First-principles data

[DFT-HSE06] Ag5BiF8 (space group I-4): calculated direct band gap = 3.63 eV, calculated Eg (with SOC) = 3.36 eV, calculated SOC-corrected minimum direct gap = 3.59 eV